At the r2SCAN level, ZnSr₂SeO₆ [R3̄m, rhombohedral] shows a mean atomic volume of 12.1 Å^3/atom. At the r2SCAN level, Y₈C₃OSe₄ [R3̄m, rhombohedral] shows a mean atomic volume of 19.7 Å^3/atom. At the MACE-MPA-0 (machine-learned potential) level, RuNiSmGe₂ [I4̄m2, tetragonal] shows a mean atomic volume of 17.4 Å^3/atom. According to r2SCAN, NdIrGe [Pnma] has a mean atomic volume of 20.1 Å^3/atom.